* TaCoNi2 in #123: r²SCAN (remark: metallic, and in good metals electrons carry most of the heat) bulk over shear modulus 2.02, longitudinal sound speed 5.79 km/s, transverse sound speed 3.16 km/s, mean sound speed 3.53 km/s, Debye temperature 460 K, minimum lattice thermal conductivity 1.3 W/(m K)
* NiPtZn2 in #139: r²SCAN (remark: metallic, and in good metals electrons carry most of the heat) bulk over shear modulus 2.96, longitudinal sound speed 4.64 km/s, transverse sound speed 2.24 km/s, mean sound speed 2.52 km/s, Debye temperature 319 K, minimum lattice thermal conductivity 0.92 W/(m K)
* AgAu2Sn4 in #166: r²SCAN (remark: metallic, and in good metals electrons carry most of the heat) bulk over shear modulus 4.50, longitudinal sound speed 3.17 km/s, transverse sound speed 1.31 km/s, mean sound speed 1.48 km/s, Debye temperature 153 K, minimum lattice thermal conductivity 0.39 W/(m K)
* CaRh2Ga3 in #63: r²SCAN (remark: metallic, and in good metals electrons carry most of the heat) bulk over shear modulus 2.44, longitudinal sound speed 4.62 km/s, transverse sound speed 2.38 km/s, mean sound speed 2.66 km/s, Debye temperature 303 K, minimum lattice thermal conductivity 0.76 W/(m K)
* Sr2IrTaO6 in #225: r²SCAN bulk over shear modulus 2.32, longitudinal sound speed 6.08 km/s, transverse sound speed 3.18 km/s, mean sound speed 3.56 km/s, Debye temperature 454 K, minimum lattice thermal conductivity 1.3 W/(m K)
* MgGa2As2 in #166: r²SCAN (remark: metallic, and in good metals electrons carry most of the heat) bulk over shear modulus 1.69, longitudinal sound speed 4.89 km/s, transverse sound speed 2.82 km/s, mean sound speed 3.13 km/s, Debye temperature 336 K, minimum lattice thermal conductivity 0.76 W/(m K)
* CuP4S3I in #64: r2SCAN+rVV10 bulk over shear modulus 1.60, longitudinal sound speed 2.98 km/s, transverse sound speed 1.74 km/s, mean sound speed 1.93 km/s, Debye temperature 199 K, minimum lattice thermal conductivity 0.43 W/(m K)
* Tb4HfAl15 in #166: r²SCAN (remark: metallic, and in good metals electrons carry most of the heat) bulk over shear modulus 1.29, longitudinal sound speed 5.70 km/s, transverse sound speed 3.52 km/s, mean sound speed 3.88 km/s, Debye temperature 436 K, minimum lattice thermal conductivity 1.0 W/(m K)